First-principles data

Formula; Space group; Functional; Remark; net magnetization [μB per atom]
SmCdSn; P-62m; r2SCAN; 4f moments left out; 0.00
NaGeBr₃; R3c; PBEsol; -; 0.00
AgFeOF₂; Pmma; r²SCAN+U; -; 0.00
ZrBeZn; P6₃mc; r2SCAN; -; 0.00
Cs₂HgCl₄; Pnma; r²SCAN+rVV10; -; 0.00
Na₄SiS₄; P-43m; r²SCAN+rVV10; -; 0.00
HfPdGe; P2₁/m; r2SCAN; -; 0.00
Hg3CdTe4; Amm2; r²SCAN+rVV10; -; 0.00
Ag3AsS4; Pmn21; r2SCAN; -; 0.00
L12 LaSn₃; -; r²SCAN+rVV10; -; 0.00
CeRh₂B₂; Fddd; r2SCAN; the magnetic order is undecided; 0.00
Li4ZnWN4; Pmmn; r2SCAN; -; 0.00
Pb₇BeI₁₆; Cm; r²SCAN+rVV10; -; 0.00
Na₄AuSb₂; R-3m; r2SCAN; -; 0.00
KNiAs; P4/nmm; r²SCAN+rVV10; -; 0.00
LuHSe; P6₃/mmc; r2SCAN; -; 0.00